Computed values

Br (bromine) in No. 71 / PET-OMAD-S (machine-learned potential) (remark: doubtful: it includes the strain energy of another functional's geometry) / relative total energy (Cmce phase taken as zero): 77.26 meV/atom
Ti3S (titanium sulfide) in No. 63, no spin / r²SCAN / E_form: -0.92 eV per atom
SrPdZn2Sn intermetallic in No. 44 / r²SCAN / reflectance (λ = 450 nm): 59 % / reflectance (λ = 550 nm): 64 % / reflectance (λ = 633 nm): 61 % / reflectance (λ = 650 nm): 61 %
delafossite PtCoO2(0001) contact to rhombohedral Ga2O3(0001) / r2SCAN+rVV10 with HSE06 band edges (remark: this method failed a lab check: a barrier's change between two metals on one substrate) / Schottky barrier to the conduction band: 0.133 eV / Schottky barrier to the valence band: 4.50 eV
CdInAlCl6 (cadmium indium aluminum chloride) in No. 149 / r2SCAN+rVV10 / E_form: -1.49 eV per atom
NbWMn2 intermetallic in No. 225 / r²SCAN / mass per unit volume: 11.74 g/cm³ / decomposition energy ΔEd (compound minus competing phases): 201 meV/atom / energy of cohesion: 5.05 eV per atom / density of states at the Fermi energy: 0.64 per eV per atom
Ag3Sn intermetallic in No. 44 / PBEsol with spin–orbit coupling / (1/ρ)(dρ/dT) at 300 K: 0.34 % per K / electrical resistivity at 77 K: 1.7 μΩ-cm / 8 nm wire resistivity at 300 K along the best of three axes: 17 μΩ-cm / 300 K current-weighted mean free path of conduction electrons: 15 nm / Drude lifetime τD at T = 300 K: 12 fs / electron thermal conductivity ke at 300 K (WF law): 94 W/m·K
B1 Fe2 O12 P3 in No. 176, at 300 K / r2SCAN+U / cubic anharmonicity of the forces at classical thermal amplitudes as a percentage of the harmonic term: 13 / four-phonon scattering as a percentage of all scattering of heat-carrying phonons: 13 / percentage of κ_lat carried by phonon coherences: 8
In5 N1 P4 in No. 8, neutral indium self-interstitial, 30-atom cell, from the pure elements / AM05 (remark: doubtful: it includes the strain energy of another functional's geometry) / defect formation energy: 0.53 eV
ScIr4B (scandium iridium boride) in No. 191 / r²SCAN / hyperbolic spectral bandwidth Δ(ħω): 0.00 eV / absorptive part ε2 of the interband dielectric function averaged from 800 to 2500 nm: 56
Al5 As1 Bi2 P2 in No. 5 / optB86b-vdW / harmonic mean of the directional hole effective masses: 0.226 mₑ
rock-salt LaSb in Fm-3m / PBEsol with spin–orbit coupling / Tc (μ* = 0.10): 0.00 K / Tc (μ* = 0.16): 0.00 K